PET-OMat-S (machine-learned potential) gives ZrNbFe₂ intermetallic (P4/mmm, no. 123) a lowest optical-branch frequency at the BZ center (negative for an imaginary mode) of 101.3 cm^-1.

PBEsol predicts that ytterbium ruthenium silicide (YbRu₂Si₂) (I4/mmm, no. 139) has a lowest optical-branch frequency at the BZ center (negative for an imaginary mode) of 96.11 cm^-1.

PET-OMAD-S (machine-learned potential) predicts that lithium beryllium phosphide (LiBeP) (R-3m, no. 166) has a lowest optical-branch frequency at the BZ center (negative for an imaginary mode) of 128.2 cm^-1.

HSE06+D3 predicts that Y₂CBr₂ (R-3m, no. 166) (shear strain of +3.6% between the [11-20] and [0001] directions) has a lowest optical-branch frequency at the BZ center (negative for an imaginary mode) of 77.01 cm^-1.

HSE06 predicts that Mg₃AgGa₂Al₃ intermetallic (P-62m, no. 189) has a lowest optical-branch frequency at the BZ center (negative for an imaginary mode) of 97.41 cm^-1.

rev-vdW-DF2 predicts that AlB2N3 (Cm) (at 5 GPa) has a lowest optical-branch frequency at the BZ center (negative for an imaginary mode) of 148.1 cm^-1, a direction-averaged lattice contribution to the thermal conductivity at 300 K of 164.2 W/mK and a κl,avg (300 K, no isotope scattering) of 171.5 W/mK.

PBEsol predicts that lanthanum copper phosphide (LaCuP₂) (I-4m2, no. 119) has a lowest optical-branch frequency at the BZ center (negative for an imaginary mode) of 92.65 cm^-1.

HISS gives MgCdSi2P4 (I-4) a lowest optical-branch frequency at the BZ center (negative for an imaginary mode) of 99.54 cm^-1.

PET-OMAD-S (machine-learned potential) predicts that LaCo2Ge2 (I4/mmm) has a lowest optical-branch frequency at the BZ center (negative for an imaginary mode) of 96.14 cm^-1.

PET-OMAD-S (machine-learned potential) gives WC-type molybdenum monocarbide a lowest optical-branch frequency at the BZ center (negative for an imaginary mode) of 579.9 cm^-1.

r²SCAN gives cobalt orthovanadate (P-1, no. 2) a lowest optical-branch frequency at the BZ center (negative for an imaginary mode) of 63.41 cm^-1.

PET-OMat-S (machine-learned potential) predicts that Cu₂SiSe₃ (Imm2, no. 44) has a lowest optical-branch frequency at the BZ center (negative for an imaginary mode) of 56.02 cm^-1.